{"compound": "Sc2MnInC (scandium manganese indium carbide)", "space_group": "P4/mmm, tetragonal", "method": "r2SCAN meta-GGA", "molecular-field ordering temperature [K]": 1530, "bandwidth of the spin-wave dispersion [meV]": 294, "largest spin-wave velocity [km/s]": 90}
{"compound": "CuInO5P", "space_group": "Pnma, orthorhombic", "method": "r2SCAN meta-GGA", "molecular-field ordering temperature [K]": 36, "Curie-Weiss temperature θ_CW [K]": -37, "bandwidth of the spin-wave dispersion [meV]": 20, "largest spin-wave velocity [km/s]": 9.3}
{"compound": "Cr2ZrO7 (chromium zirconium oxide)", "space_group": "Pnnm, orthorhombic", "method": "r2SCAN meta-GGA", "molecular-field ordering temperature [K]": 518, "Curie-Weiss temperature θ_CW [K]": 518, "bandwidth of the spin-wave dispersion [meV]": 546}
{"compound": "InCrS2 (indium chromium sulfide)", "space_group": "Cm, monoclinic", "method": "r2SCAN meta-GGA", "molecular-field ordering temperature [K]": 242, "bandwidth of the spin-wave dispersion [meV]": 52, "largest spin-wave velocity [km/s]": 13}